Crystal, Symmetry, Case, Functional, Remark, Result
YbGa5, "I4/mmm, No. 139", conduction-band electrons, r2SCAN with spin–orbit coupling, "The undoped crystal's own electrons and holes change the coefficient by 10 μV/K or more up to 10²¹ per cm³ at 300 K, up to 10²¹ at 600 K and up to 10²¹ at 900 K, and the second set's often at heavier doping and lower temperature too. Those values hang on the overlap, and on giving electrons and holes the same relaxation time. r2SCAN can close a real gap", "S (900 K, doping 1e+18 cm⁻³) -30 uV/K; S (900 K, doping 1e+19 cm⁻³) -30 uV/K; S (900 K, doping 1e+20 cm⁻³) -29 uV/K; S (900 K, doping 1e+21 cm⁻³) -22 uV/K"
C2/m NbAs2(20-1) on R-3m GeSb2Te4(0001), -, -, r2SCAN+rVV10, this method failed a lab check: work of separation, ideal work of separation 0.43 J/m^2
CdCl2 (0001) [R-3m] covered by Co2MnSi (111) [Fm-3m], -, -, r2SCAN+rVV10 with HSE06 band edges, this method failed a lab check: a barrier's change between two metals on one substrate, electron Schottky barrier 0.0411 eV; hole Schottky barrier 4.82 eV
La5PtSe4, "I4/mmm, No. 139", -, r2SCAN+rVV10, -, bare plasma frequency ω_pl 3.11 eV; Fermi-surface rms average of v_F 4.34 ×10⁵ m/s; figure of merit ρ_0λ 24.4 ×10⁻¹⁶ Ω m²; min. plasma freq. 2.43 eV; maximum plasma energy ħω_p 3.40 eV; ρ_0λ along the best axis 21.3 ×10⁻¹⁶ Ω m²
RbNa2AgBr4, "Cmcm, No. 63", -, HSE06, -, theoretical E_g (direct) 4.16 eV; theoretical band gap with SOC 4.09 eV
ordered Ba0.5Sr0.5Ni2Sn, "P-6m2, No. 187", -, r2SCAN, -, bare plasma frequency ω_pl 4.63 eV; Fermi-surface rms average of v_F 5.37 ×10⁵ m/s; figure of merit ρ_0λ 13.2 ×10⁻¹⁶ Ω m²; min. plasma freq. 1.08 eV; maximum plasma energy ħω_p 5.62 eV; ρ_0λ along the best axis 9.05 ×10⁻¹⁶ Ω m²
ScInCrF6, "C2, No. 5", -, r2SCAN+U and HSE06, -, "wavenumber of the most intense infrared band 457 1/cm; absolute infrared intensity of the most intense band 620 km/mol; total infrared intensity 2969 km/mol; ω_LO,max 570 1/cm"
Ge4SeS3, Pm, -, HSE06 with spin–orbit coupling, -, "undoped Seebeck coefficient along the best-conducting direction at 600 K -227 uV/K; undoped Seebeck coefficient along the best-conducting direction at 900 K -101 uV/K; Seebeck coefficient S of the undoped material at 600 K along the axis of second-highest conductivity 130 uV/K; Seebeck coefficient S of the undoped material at 900 K along the axis of second-highest conductivity 23 uV/K; Seebeck coefficient α without doping (third most conductive axis, T = 900 K) -134 uV/K"
NH6PO4, "I-42d, No. 122", holes, HSE06 with spin–orbit coupling, "The holes are so heavy that they may hop rather than move in bands, which the calculation assumes", "S (600 K, doping 1e+18 cm⁻³) 853 uV/K; S (600 K, doping 1e+19 cm⁻³) 655 uV/K; S (600 K, doping 1e+20 cm⁻³) 456 uV/K; S (600 K, doping 1e+21 cm⁻³) 257 uV/K"
PdSe2, P21/c, Cl on Se's site, HSE06, further charges may be stable, ε(1−/0) − E_v 0.69 eV; E_c − ε(1−/0) 0.35 eV
Pu2CuSi2, "C2/m, No. 12", -, r2SCAN, -, Cu–Si nearest-neighbor distance 2.43 angstrom; Pu–Si nearest-neighbor distance 2.96 angstrom
Sr2RhZn3Sn4, P-4m2, -, r2SCAN, -, average Bader charge of Sr 1.40 e; average Bader charge of Rh -0.91 e; average Bader charge of Zn -0.17 e; average Bader charge of Sn -0.35 e
InZrCl5, "C2/c, No. 15", -, r2SCAN+rVV10, -, magnitude of e²qQ/h at the Zr site 69.2 MHz; highest ν_NQR(Zr) 20.3 MHz
NaPdPaTe3, Cmcm, -, r2SCAN+rVV10, -, net spin moment 0.00 μB/atom
Fe2VSe3, Cmcm, elements: metals, r2SCAN, -, lowest antisite pair formation energy 0.08 eV
YCu3Ni4O12, "Im-3, No. 204", -, HSE06, -, theoretical bandgap E_g for a single spin orientation 2.83 eV